Crystal	Space group	Method	Remark	Result
Co2AlSn2	P-3m1	r²SCAN+rVV10	-	volume of the conventional unit cell 78.43 Å³; number of atoms in the cell 5
Sc-Pt-Pb compound ScPt2Pb	Fm-3m	HSE06	-	volume of the conventional unit cell (Z = 4) 297.0 Å³
gallium dichloride	Pnna	GGA-PBEsol	-	volume of the conventional unit cell 636.1 Å³; number of atoms in the cell 24
Zn2HgAsI3	Pm	HSE06	-	volume of the conventional unit cell 249.5 Å³; number of formula units Z 1; volume per atom 35.65 Å³
CrVO3 (chromium vanadium oxide)	P2/c	r²SCAN+U	-	volume of the conventional unit cell 198.6 Å³; number of atoms in the cell 20
GeSi5As4	C2/m	r²SCAN	-	volume of the conventional unit cell 955.6 Å³; number of formula units Z 4; volume per atom 23.89 Å³
Co-Pt-Ni compound Co2Pt3Ni4	C2/m	GGA-PBEsol	-	volume of the conventional unit cell 217.9 Å³; number of atoms in the cell 18
Ti2NbV3N6 (titanium niobium vanadium nitride)	R3	r²SCAN+SOC	-	volume of the conventional unit cell (hexagonal axes, 36 atoms) 338.7 Å³; volume per atom 9.407 Å³
EuRhAs (europium rhodium arsenide)	P63/mmc	r²SCAN	-	volume of the conventional unit cell 129.5 Å³; number of atoms in the cell 6
Ga5PAs4	R3m	GGA-PBE	-	volume of the conventional unit cell (hexagonal axes) 694.0 Å³; number of formula units Z 3
V-Fe-Ni compound VFeNi4	Cmmm	GGA-PBEsol	doubtful	volume of the conventional unit cell 128.0 Å³; number of formula units Z 2
SrAsH	P21/m	r²SCAN+D3(BJ)-ATM+SOC	-	volume of the conventional unit cell (Z = 2) 132.0 Å³
MgSc2Ge2 (magnesium scandium germanide)	P4/mbm	PET-MAD-S 1.6 (machine-learned potential)	-	volume of the conventional unit cell 192.7 Å³; number of atoms in the cell 10
In3BN4	Cm	GGA-PBE	-	volume of the conventional unit cell 216.9 Å³; number of atoms in the cell 16
Mg-Cu compound Mg3Cu2	P4/mbm	r²SCAN	-	volume of the conventional unit cell 169.1 Å³; number of atoms in the cell 10; volume per atom 16.91 Å³
potassium niobate	Pm-3m	PBE0	-	volume of the conventional unit cell 63.05 Å³; number of atoms in the cell 5; volume per atom 12.61 Å³